Simulation summary

TlBiNiMnO6 (P-1)
functional: r²SCAN+U
unit-cell volume: 226.0 Å³
number of formula units Z: 2
volume per atom: 11.30 Å³

HfTaW2Si2 (Fmm2)
functional: r²SCAN
unit-cell volume (24 atoms): 374.7 Å³
volume per atom: 15.61 Å³

Ti2Se (P-3m1)
functional: GGA-PBEsol
conventional cell volume: 51.52 Å³
number of formula units Z: 1
volume per atom: 17.17 Å³

KZnBe3F9 (P-6c2)
functional: r²SCAN
unit-cell volume: 359.8 Å³
number of atoms in the cell: 28

TiO2 (P3221)
functional: Buckingham (force field)
unit cell volume: 192.6 Å³
number of atoms in the cell: 9

RbPt2S3 (P-3m1)
functional: r²SCAN+rVV10
volume of the unit cell (Z = 2): 287.3 Å³

FeRhNi2 (I4/mmm)
functional: PET-OMat-S (machine-learned potential)
unit-cell volume (8 atoms): 96.62 Å³
volume per atom: 12.08 Å³

MoFeAl6 (C2/m)
functional: LDA
conventional cell volume: 218.0 Å³
number of formula units Z: 2